According to SevenNet-0 (machine-learned potential), PbZn4S5 (R3m) has a unit cell volume (hexagonal axes) of 673.2 Å³ and a number of atoms in the cell of 30.

According to SevenNet-l3i5+D3(BJ) (machine-learned potential), Ca₂TiSiO₆ (P4/mmm) has a unit cell volume (Z = 1) of 104.2 Å³.